CdPSbSn in Cc, CB electrons | r2SCAN + spin-orbit coupling (remark: The undoped crystal's own electrons and holes change the coefficient by 10 μV/K or more up to 10¹⁸ per cm³ at 600 K and up to 10¹⁸ at 900 K, and the second set's often at heavier doping and lower temperature too. Those values hang on the gap, and on giving electrons and holes the same relaxation time. r2SCAN usually makes a gap too narrow. HSE06 gives these bands a gap of 0.56 eV) | Seebeck coefficient S at T = 300 K and doping concentration 1e+18 cm⁻³: -115 μV/K | Seebeck coefficient S at T = 300 K and doping concentration 1e+19 cm⁻³: -40 μV/K
Ba2WO3F4 in Cc, electrons | r2SCAN + spin-orbit coupling | Seebeck coefficient S at T = 300 K and doping concentration 1e+18 cm⁻³: -714 μV/K | Seebeck coefficient S at T = 300 K and doping concentration 1e+19 cm⁻³: -516 μV/K | Seebeck coefficient S at T = 300 K and doping concentration 1e+20 cm⁻³: -317 μV/K | Seebeck coefficient S at T = 300 K and doping concentration 1e+21 cm⁻³: -111 μV/K